We ran PET-MAD-S 1.6+D3(BJ) (machine-learned potential) on hexagonal Ga2SeTe (P63mc) (+1.5% biaxial strain parallel to (0001)) and found that its lowest optical phonon at the zone centre (negative if imaginary) is 18.22 cm⁻¹.

When hexagonal Al2RhTi (P-6m2) is calculated with PBEsol, the lowest optical phonon at the zone centre (negative if imaginary) is 132.6 cm⁻¹.

We ran optB88-vdW on cubic AgMgPdSn (F-43m) and found that its lowest optical phonon at the zone centre (negative if imaginary) is 78.40 cm⁻¹.

We ran PET-OMAD-S (machine-learned potential) on tetragonal Al3GaN4 (P-4m2) and found that its lowest optical phonon at the zone centre (negative if imaginary) is 177.2 cm⁻¹.

When trigonal CNRuTa (P3m1) is calculated with PBEsol, the lowest optical phonon at the zone centre (negative if imaginary) is 119.5 cm⁻¹.

When rock-salt NaBr (Fm-3m) (+1% biaxial strain in the (111) plane) is calculated with PBEsol, the lowest optical phonon at the zone centre (negative if imaginary) is 133.1 cm⁻¹.

When CuIr (P4/mmm) is calculated with PET-OMAD-S (machine-learned potential), the lowest optical phonon at the zone centre (negative if imaginary) is 163.7 cm⁻¹.

When a sheet of Ga2SeS is calculated with PBE, the lowest optical phonon at the zone centre (negative if imaginary) is 60.82 cm⁻¹.

When delafossite CuAlO2 (R-3m) (-0.5% biaxial strain in the (0001) plane) is calculated with rigid-ion Morse (force field), the lowest optical phonon at the zone centre (negative if imaginary) is -84.52 cm⁻¹.

We ran PBE on a sheet of WTe2 and found that its lowest optical phonon at the zone centre (negative if imaginary) is 118.8 cm⁻¹.

Measurements on unstrained ZnS (F-43m) find a thermal conductivity of 27 W/(m K) (m-ZnS grade). Measurements on unstrained ZnS (cubic, F-43m) find a thermal conductivity of 26.6 W/(m K) (single crystal, 298 K). Measurements on unstrained ZnS (zincblende, F-43m) find a thermal conductivity of 26.5 W/(m K) (273 K). We ran PBEsol on cubic zinc sulphide (-1.5% biaxial strain parallel to (001)) and found that its lowest optical phonon at the zone centre (negative if imaginary) is 284.2 cm⁻¹, its mean lattice thermal conductivity at 300 K is 44.00 W/(m K), its lattice thermal conductivity across the c axis at 300 K is 43.16 W/(m K), its lattice thermal conductivity along the c axis at 300 K is 45.68 W/(m K) and its mean lattice thermal conductivity at 300 K with a single isotope of each element is 51.57 W/(m K).

Experimentally, SiC (6H, P63mc) has a thermal conductivity of 490 W/(m K) (single crystal, in the basal plane, 300 K, n-type, N impurity 1e17 per cm3, longitudinal heat flow). Experimentally, unstrained SiC (4H, P63mc) has a thermal conductivity of 4.9 W/(cm K) (298 K, high purity). Experimentally, unstrained SiC (6H, P63mc) has a thermal conductivity of 273 W/(m K) (single crystal, along c, 300 K, semi-insulating). We ran PBEsol on 2H-silicon carbide (P63mc) (+2.25% [0001]/[11-20] shear strain) and found that its lowest optical phonon at the zone centre (negative if imaginary) is 255.7 cm⁻¹, its mean lattice thermal conductivity at 300 K is 477.1 W/(m K), its lattice thermal conductivity across the c axis at 300 K is 497.0 W/(m K), its lattice thermal conductivity along the c axis at 300 K is 437.2 W/(m K) and its mean lattice thermal conductivity at 300 K with a single isotope of each element is 537.0 W/(m K).